Simulation summary

Boltzmann equation in r2SCAN+U, with Hf's mass set to 91.2 gives CrHf2O6 (P-1) (temperature: 300, mass of: Hf, mass: 91.2) a mean phonon Γ/ω at 300 K (r2SCAN+U BTE, atomic mass of one species altered) of 1.88 %, an off-diagonal fraction of the phonon thermal conductivity at 300 K in an r2SCAN+U BTE calculation with the mass of one atomic species changed of 3.83 %, a ratio of four-phonon to total scattering for heat-transporting modes at T = 300 K in an r2SCAN+U BTE calculation with the mass of one atomic species altered of 2.2 % and a phonon MFP at 50% κL accumulation at 300 K from the r2SCAN+U BTE with the atomic mass of one element modified of 30.1 nm.